DFT results

PBEsol gives Ca2Ge2PAs3 [C2] a cell volume V of 386.3 Å³, a number of atoms in the cell of 16 and a volume per atom of 24.14 Å³.

PBEsol gives Pd2La2PSbO2 [P4mm, #99] a cell volume V (Z = 1) of 149.0 Å³.

r²SCAN+rVV10 gives GeV2O7 [C2/m, #12] a cell volume V of 427.2 Å³ and a number of formula units Z of 4.

r2SCAN gives Sc4Ag2TlAl [R-3m] a cell volume V (hexagonal axes) of 497.9 Å³ and a number of atoms in the cell of 24.

PET-OMat-S (machine-learned potential) predicts that CoMgCa2S4 [Pmm2, #25] has a cell volume V of 164.2 Å³ and a number of atoms in the cell of 8.

r2SCAN predicts that SnZnTi6 [P-6m2, #187] has a cell volume V of 137.2 Å³ and a number of atoms in the cell of 8.

LDA predicts that Al3PSb2 [P3m1] has a cell volume V (6 atoms) of 152.5 Å³.

PBE predicts that PtSi2C2Sn [Imm2, #44] has a cell volume V (Z = 2) of 172.3 Å³.

HSEsol gives NiRh3 [Fmmm, #69] a cell volume V (Z = 4) of 205.4 Å³.

r²SCAN+SOC predicts that PbNbTiHf [P4mm, #99] has a cell volume V (4 atoms) of 80.07 Å³.

r2SCAN gives Y2Si5 [P21/m, #11] a cell volume V (42 atoms) of 841.3 Å³.

PBE predicts that PbSi3 [P-4m2, #115] has a cell volume V (Z = 1) of 100.9 Å³ and a volume per atom of 25.21 Å³.